Simulation summary

| formula | symmetry | method | result |
|---|---|---|---|
| Ga2PSb | Pm | DFT (PBEsol) | cell volume V 287.5 Å³; number of formula units Z 3 |
| α-dysprosium(III) sulfide | - | BLYP | cell volume (20 atoms) 461.0 Å³ |
| Mg2Zn3O8H8Br6 | P-1 | r²SCAN+rVV10 | unit cell volume 385.0 Å³; number of atoms in the cell 27 |
| scheelite strontium tungstate | - | DFT (PBEsol) | volume of the unit cell (Z = 4) 345.3 Å³; volume per atom 14.39 Å³ |
| CsYSnCl6 | P312 | DFT (PBEsol) | unit-cell volume 330.0 Å³; number of formula units Z 1; volume per atom 36.67 Å³ |
| tetragonal In2CdGeN4 | I-42m | HSEsol | conventional cell volume 222.9 Å³; number of formula units Z 2 |
| hexagonal Zr2NiP2 (zirconium nickel phosphide) | P63/mmc | DFT (r2SCAN) | unit cell volume (Z = 2) 160.5 Å³ |
| rhombohedral Hg5S4Te | R3m | MACE-MPA-0+D3(BJ) (machine-learned potential) | unit cell volume (hexagonal axes, 30 atoms) 834.9 Å³ |
| tetragonal BiCu2LaO2S2 | P4mm | DFT (r2SCAN) | cell volume 132.1 Å³; number of atoms in the cell 8 |
| demicheleite-(Br) (BiSBr) | Pnma | r²SCAN+D3 | cell volume V 329.8 Å³; number of atoms in the cell 12 |
| tetragonal ZrMn2B2 (zirconium manganese boride) | I4/mmm | SevenNet-0 (machine-learned potential) | volume of the conventional unit cell 107.5 Å³; number of formula units Z 2; volume per atom 10.75 Å³ |
| WMoRh2 | P4/mmm | DFT (r2SCAN) | unit-cell volume (4 atoms) 58.24 Å³ |
| CaNiAs | I41md | DFT (r2SCAN) | volume of the conventional unit cell 227.9 Å³; number of atoms in the cell 12 |
| monoclinic AlPS2Se2 | C2 | TM | unit cell volume (12 atoms) 283.3 Å³ |
| BaSr2PbO | P4/mmm | DFT (r2SCAN) | cell volume (5 atoms) 149.6 Å³ |
| FeAlSb6 | C2/m | r²SCAN+rVV10 | volume of the conventional unit cell 833.0 Å³; number of atoms in the cell 32; volume per atom 26.03 Å³ |
| orthorhombic intermetallic CuZnSn | Fmmm | PET-MAD-S 1.6 (machine-learned potential) | cell volume 442.6 Å³; number of formula units Z 8 |
| monoclinic Ba2VO4 (barium vanadium oxide) | P21/c | r²SCAN+U | cell volume 485.2 Å³; number of atoms in the cell 28; volume per atom 17.33 Å³ |
| monoclinic Y2B2O4SeS | Cm | r²SCAN+D3(BJ) | unit-cell volume (20 atoms) 374.0 Å³ |
| orthorhombic MgAlPO4F2 | Pna21 | DFT (r2SCAN) | unit cell volume (Z = 4) 354.6 Å³; volume per atom 9.850 Å³ |
| orthorhombic Ti3ZrHf2Ge2Si | Amm2 | DFT (r2SCAN) | unit cell volume 317.0 Å³; number of atoms in the cell 18 |
| orthorhombic IrCo2RuSi4 (iridium cobalt ruthenium silicide) | Pmmm | DFT (PBEsol) | cell volume V 94.04 Å³; number of atoms in the cell 8 |
| tetragonal Hf3CO2 | I4/mmm | SevenNet-l3i5 (machine-learned potential) | cell volume V (Z = 2) 152.6 Å³ |
| tetragonal intermetallic IrCuAl3 | I4mm | DFT (PBEsol) | unit cell volume (10 atoms) 139.2 Å³; volume per atom 13.92 Å³ |